DFT results

formula, space group, system, functional, remark, result
YBaKSi2O7, "P2_1/c, no. 14", "V_Ba center, in the growth that favours it most", r2SCAN with HSE06 band edges, further charges may be stable, formation energy with Fermi level at valence band top (charge +2) 4.89 eV; formation energy with Fermi level at valence band top (charge +1) 4.37 eV; formation energy with Fermi level at valence band top (charge 0) 4.50 eV; formation energy with Fermi level at valence band top (charge -1) 4.58 eV; formation energy with Fermi level at valence band top (charge -2) 6.29 eV
sanbornite (barium disilicate), -, "V_Ba center, in the growth that favours it most", r2SCAN with HSE06 band edges, -, formation energy with Fermi level at valence band top (charge +2) 4.56 eV; formation energy with Fermi level at valence band top (charge -1) 6.05 eV; formation energy with Fermi level at valence band top (charge -2) 8.56 eV
InGa3O6, Cm, "N on O's site, site 2a at 0.31 0 0.41, in the growth that favours it most", r2SCAN with HSE06 band edges, "The perfect crystal gains by a distortion that a defect or a carrier set off in another calculation, so it is probably unstable at 0 K, and these numbers are for the undistorted form", formation energy with Fermi level at valence band top (charge 0) 2.70 eV; formation energy with Fermi level at valence band top (charge -1) 3.90 eV
MoYB4, "Pbam, no. 55", "C_B center, site 4h at 0.11 0.55 0.5, in the growth that favours it most", r2SCAN with HSE06 band edges, -, formation energy with Fermi level at valence band top (charge +1) 0.30 eV; formation energy with Fermi level at valence band top (charge 0) 0.82 eV
SnNa2K3P3, "Cmce, no. 64", "Na_Sn center, in the growth that favours it most", r2SCAN+rVV10 with HSE06 band edges, further charges may be stable, formation energy with Fermi level at valence band top (charge +2) 1.14 eV; formation energy with Fermi level at valence band top (charge +1) 1.55 eV; formation energy with Fermi level at valence band top (charge 0) 2.09 eV; formation energy with Fermi level at valence band top (charge -1) 2.52 eV; formation energy with Fermi level at valence band top (charge -2) 3.56 eV; formation energy with Fermi level at valence band top (charge -3) 5.30 eV
dibarium magnesium disilicate, "P-42_1m, no. 113", "Li_Mg center, in the growth that favours it most", r2SCAN with HSE06 band edges, further charges may be stable, formation energy with Fermi level at valence band top (charge 0) 1.52 eV; formation energy with Fermi level at valence band top (charge -1) 3.33 eV
barium carbonate, "Pmmn, no. 59", "H_i center, in the growth that favours it most", r2SCAN with HSE06 band edges, -, formation energy with Fermi level at valence band top (charge +1) -1.28 eV; formation energy with Fermi level at valence band top (charge -1) 5.58 eV
Mg2BaP2, "P-3m1, no. 164", "K_Ba center, in the growth that favours it most", r2SCAN+rVV10 with HSE06 band edges, -, formation energy with Fermi level at valence band top (charge 0) 0.95 eV; formation energy with Fermi level at valence band top (charge -1) 0.99 eV
aragonite (calcium carbonate), -, "Y_Ca center, in the growth that favours it most", r2SCAN with HSE06 band edges, further charges may be stable, formation energy with Fermi level at valence band top (charge +1) -2.82 eV; formation energy with Fermi level at valence band top (charge 0) 2.31 eV; formation energy with Fermi level at valence band top (charge -1) 5.87 eV
cooperite (platinous sulfide), -, "V_S center, in the growth that favours it most", r2SCAN with HSE06 band edges, further charges may be stable, formation energy with Fermi level at valence band top (charge 0) 2.75 eV
CuSrTeF, "P4/nmm, no. 129", "H_i center, in the growth that favours it most", r2SCAN with HSE06 band edges, -, formation energy with Fermi level at valence band top (charge +1) 1.49 eV; formation energy with Fermi level at valence band top (charge 0) 2.11 eV; formation energy with Fermi level at valence band top (charge -1) 2.99 eV
β-strontium carbodiimide, -, "P_N center, in the growth that favours it most", r2SCAN with HSE06 band edges, -, formation energy with Fermi level at valence band top (charge +1) 0.78 eV; formation energy with Fermi level at valence band top (charge 0) 1.82 eV; formation energy with Fermi level at valence band top (charge -1) 6.34 eV; formation energy with Fermi level at valence band top (charge -2) 10.85 eV
AgTlTe, "Pnma, no. 62", "Fe_Ag center, in the growth that favours it most", r2SCAN+rVV10 with HSE06 band edges, -, formation energy with Fermi level at valence band top (charge +2) 0.14 eV; formation energy with Fermi level at valence band top (charge +1) 0.24 eV; formation energy with Fermi level at valence band top (charge 0) 1.06 eV; formation energy with Fermi level at valence band top (charge -1) 2.52 eV; formation energy with Fermi level at valence band top (charge -2) 4.03 eV
Ga4GeSb2Te, "I-42m, no. 121", "V_Ga center, in the growth that favours it most", r2SCAN+rVV10 with HSE06 band edges, -, formation energy with Fermi level at valence band top (charge +1) 2.68 eV; formation energy with Fermi level at valence band top (charge 0) 2.65 eV; formation energy with Fermi level at valence band top (charge -2) 2.92 eV; formation energy with Fermi level at valence band top (charge -3) 3.53 eV
cubic yttrium(III) oxide, -, "Zr_Y center, site 8a at 0 0 0, in the growth that favours it most", r2SCAN with HSE06 band edges, further charges may be stable, formation energy with Fermi level at valence band top (charge +1) -4.19 eV; formation energy with Fermi level at valence band top (charge -1) 6.19 eV
tetragonal dysprosium orthoniobate, -, "Zr_Dy center, in the growth that favours it most", r2SCAN with HSE06 band edges, further charges may be stable, formation energy with Fermi level at valence band top (charge +1) -3.82 eV; formation energy with Fermi level at valence band top (charge 0) 0.56 eV
RhYLa2O6, "P2_1/c, no. 14", "La_Y center, in the growth that favours it most", r2SCAN with HSE06 band edges, -, formation energy with Fermi level at valence band top (charge 0) 0.97 eV
Ga2CuAsSe2, "I-4m2, no. 119", "V_Ga center, in the growth that favours it most", r2SCAN with HSE06 band edges, further charges may be stable, formation energy with Fermi level at valence band top (charge -1) 2.90 eV; formation energy with Fermi level at valence band top (charge -2) 3.13 eV; formation energy with Fermi level at valence band top (charge -3) 3.72 eV
CuYS2, "Pnma, no. 62", "Sm_Y center, in the growth that favours it most", r2SCAN with HSE06 band edges, -, formation energy with Fermi level at valence band top (charge 0) 0.23 eV; formation energy with Fermi level at valence band top (charge -1) 3.19 eV; formation energy with Fermi level at valence band top (charge -2) 6.21 eV
BeCdTe2, "I-42d, no. 122", "Te_Cd center, in the growth that favours it most", r2SCAN+rVV10 with HSE06 band edges, -, formation energy with Fermi level at valence band top (charge +2) 0.88 eV; formation energy with Fermi level at valence band top (charge +1) 0.98 eV; formation energy with Fermi level at valence band top (charge 0) 1.56 eV; formation energy with Fermi level at valence band top (charge -1) 3.09 eV; formation energy with Fermi level at valence band top (charge -2) 4.99 eV
Be2Si2AsP3, "C2, no. 5", "C_As center, in the growth that favours it most", r2SCAN with HSE06 band edges, -, formation energy with Fermi level at valence band top (charge 0) 2.47 eV; formation energy with Fermi level at valence band top (charge -1) 2.53 eV
SrZnSnP2O8, "P-1, no. 2", "F_O center, site 2i at 0.17 0.49 0.39, in the growth that favours it most", r2SCAN with HSE06 band edges, -, formation energy with Fermi level at valence band top (charge +1) -0.60 eV; formation energy with Fermi level at valence band top (charge 0) 2.33 eV; formation energy with Fermi level at valence band top (charge -1) 5.32 eV
Cd2HgS3, "Cmc2_1, no. 36", "In_Cd center, in the growth that favours it most", r2SCAN+rVV10 with HSE06 band edges, -, formation energy with Fermi level at valence band top (charge +1) -1.13 eV; formation energy with Fermi level at valence band top (charge 0) 0.47 eV
B1 yttrium(III) nitride, -, "La_Y center, in the growth that favours it most", r2SCAN with HSE06 band edges, -, formation energy with Fermi level at valence band top (charge 0) 0.56 eV
Sr6CaZrB6O18, "R-3, no. 148", "V_O center, site 18f at 0.01 0.26 0.19, in the growth that favours it most", r2SCAN with HSE06 band edges, -, formation energy with Fermi level at valence band top (charge +2) -5.49 eV; formation energy with Fermi level at valence band top (charge +1) -1.36 eV; formation energy with Fermi level at valence band top (charge 0) 2.22 eV; formation energy with Fermi level at valence band top (charge -1) 7.74 eV
silver(I) tellurite, "P2_1/c, no. 14", "V_Ag center, site 4e at 0.26 0.75 0.89, in equilibrium with the phases into which the crystal would decompose", r2SCAN with HSE06 band edges, further charges may be stable, formation energy with Fermi level at valence band top (charge 0) 1.10 eV; formation energy with Fermi level at valence band top (charge -1) 1.71 eV
CuLiCO3, "P2_1/c, no. 14", "Li_Cu center, in the growth that favours it most", r2SCAN with HSE06 band edges, -, formation energy with Fermi level at valence band top (charge 0) 0.43 eV; formation energy with Fermi level at valence band top (charge -1) 3.44 eV; formation energy with Fermi level at valence band top (charge -2) 6.11 eV
orthorhombic LaInO3, Pnma, "interstitial In, in the growth that favours it most", r2SCAN with HSE06 band edges, further charges may be stable, formation energy with Fermi level at valence band top (charge +3) -3.03 eV; formation energy with Fermi level at valence band top (charge +1) 3.07 eV
Hg2MgS3, "Imm2, no. 44", "Mg_Hg center, in the growth that favours it most", r2SCAN+rVV10 with HSE06 band edges, -, formation energy with Fermi level at valence band top (charge +2) 0.81 eV; formation energy with Fermi level at valence band top (charge 0) 0.01 eV
pyrochlore-type lanthanum zirconium oxide, -, "Ce_La center, in the growth that favours it most", r2SCAN with HSE06 band edges, -, formation energy with Fermi level at valence band top (charge +1) -2.81 eV; formation energy with Fermi level at valence band top (charge 0) 0.01 eV; formation energy with Fermi level at valence band top (charge -1) 4.82 eV; formation energy with Fermi level at valence band top (charge -2) 9.30 eV; formation energy with Fermi level at valence band top (charge -3) 14.25 eV
21R-SiC, R3m, "B on C's site, site 3a at 0 0 0.04, in the growth that favours it most", r2SCAN with HSE06 band edges, -, formation energy with Fermi level at valence band top (charge +1) 1.52 eV; formation energy with Fermi level at valence band top (charge 0) 1.92 eV; formation energy with Fermi level at valence band top (charge -1) 3.00 eV
ordered In0.75Al0.25P, "P-43m, no. 215", "P_Al center, in the growth that favours it most", r2SCAN with HSE06 band edges, -, formation energy with Fermi level at valence band top (charge +2) -0.23 eV; formation energy with Fermi level at valence band top (charge +1) 0.86 eV; formation energy with Fermi level at valence band top (charge 0) 2.09 eV; formation energy with Fermi level at valence band top (charge -1) 3.98 eV; formation energy with Fermi level at valence band top (charge -2) 6.25 eV